Calculated properties

According to DFT (PBEsol), Sr2MnHgO2Se2 (space group Cm) has a magnetic moment of 0.00 μB/formula unit.

At the r2SCAN meta-GGA level, RbRu2P2 (space group I4/mmm) shows a magnetic moment per formula unit of 0.00 μB.

At the r2SCAN meta-GGA level, TaSbO4 (space group P-1) shows a total magnetic moment of 0.00 μB/formula unit.

At the r2SCAN meta-GGA level, BiWAsO6 (space group Pc) shows a total spin moment of 0.00 μB/formula unit.

At the r2SCAN meta-GGA level, Ti2CAs (space group P6_3/mmc) shows a magnetic moment of 0.00 μB per formula unit.

At the HSE06 hybrid DFT level, CuIn3P2S2 (space group P-4m2) shows a magnetic moment of 0.00 μB/formula unit.

At the r2SCAN+rVV10 level, Ca5Mn2AgBi5 (space group C2) shows a total spin moment per formula unit of 0.00 μB.

According to DFT (PBE), Ta3Ni2Zn (space group Fd-3m) has a net magnetic moment of 0.00 μB per formula unit.

At the r2SCAN+rVV10 level, Li4C3 (space group C2/m) shows a magnetic moment of 0.00 μB/formula unit.

At the DFT (PBEsol) level, Th2RuPdSb4 (space group P-4m2) shows a total spin moment of 0.00 μB/formula unit.

At the r2SCAN meta-GGA level, KVO2(OH)2 (space group Fdd2) shows a total spin moment of 0.00 μB per formula unit.

According to r2SCAN+rVV10, KPu3Br8 (space group Pm-3m) has a total spin moment of 17.00 μB per formula unit.

According to r2SCANh, anosovite-type Ta3N5 has a magnetic moment of 0.00 μB/formula unit.

According to rVV10, FeBe3 (space group P4/mmm) (remark: not the ground state) has a net moment of 0.00 μB/formula unit.

According to r2SCAN meta-GGA, BePd2S3 (space group C2/m) has a total spin moment per formula unit of 0.00 μB.

At the r2SCAN+rVV10 level, Ag3F4 (space group R-3m) shows a magnetic moment of 1.00 μB/formula unit.

According to r2SCAN meta-GGA, CuHg3Se4 (space group I-42m) has a magnetic moment of 0.00 μB/formula unit.

At the r2SCAN meta-GGA level, Li2GeO3 (space group Cmc2_1) shows a magnetic moment of 0.00 μB per formula unit.

At the r2SCAN meta-GGA level, LaCo2Ge2 (space group I4/mmm) shows a total magnetic moment of 0.00 μB per formula unit.

According to r2SCAN meta-GGA, Y2NiAs2 (space group P63/mmc) has a total spin moment of 0.00 μB/formula unit.

At the r2SCAN+rVV10 level, MnSbTe (space group P2_1/c) shows a total magnetic moment of 4.00 μB/formula unit.

According to DFT (PBEsol), ScTiCu4Ga2 (space group P4/mmm) (remark: another spin order may be lower) has a net magnetic moment of 0.57 μB/formula unit.

At the r2SCAN+rVV10 level, AuWSe3 (space group P-3m1) shows a total spin moment of 0.00 μB per formula unit.

According to r2SCAN meta-GGA, V7Fe17Ga4Al4 (space group I4/mmm) (remark: the magnetic order is undecided) has a magnetic moment of 2.13 μB/formula unit.

According to revPBE, awaruite (Ni3Fe) has a magnetic moment of 4.78 μB/formula unit.

At the HSE06 hybrid DFT level, Mn4PSb2As (space group Pm) (remark: another spin order may be lower) shows a total spin moment per formula unit of 12.32 μB.

According to r2SCAN meta-GGA, TlCu3Sc2S5 (space group Cmcm) has a net magnetic moment of 0.00 μB/formula unit.

According to r2SCAN meta-GGA, SrCr3Si (space group Pmma) has a net magnetic moment of 0.00 μB per formula unit.

According to SCAN, Li2GdIn (space group Fm-3m) (remark: another spin order may be lower) has a total spin moment of 7.18 μB/formula unit.

According to r2SCAN+rVV10, Na2CaSi4 (space group R-3m) has a total spin moment per formula unit of 0.00 μB.

According to BEEF-vdW, NiCo4Ge2 (space group R-3m) (remark: another spin order may be lower) has a magnetic moment of 2.07 μB/formula unit.

According to r2SCAN meta-GGA, TaCo6Ga5 (space group Cmmm) has a net magnetic moment of 0.00 μB/formula unit.